Within AMSET without the carriers' screening of phonons (r²SCAN's bands fitted to HSE06's, with spin-orbit coupling), chalcopyrite As2SiZn is found to have a maximum n-type power factor at 600 K (AMSET) of 77.1 μW/(cm K²), an AMSET thermopower at n = 10¹⁹ cm⁻³ and T = 600 K of -386 μV K⁻¹, a ZT at optimal n-type doping (T = 600 K, assumed κ_L) of 1.61, an AMSET electron mobility along the second-best axis at 600 K of 201 cm² V⁻¹ s⁻¹, a 1/τ_POP (electrons, pure crystal, 600 K) of 23.0 per ps and a relative contribution of polar optical phonons to electron scattering in the pure crystal at 600 K of 90 %.